When U2Ni12P7 (P-6) is calculated with DFT (r2SCAN), the unit cell volume (21 atoms) is 259.8 Å³ and the volume per atom is 12.37 Å³.
When NaLiScF5 (C2/c) is calculated with DFT (r2SCAN), the unit cell volume (32 atoms) is 419.5 Å³.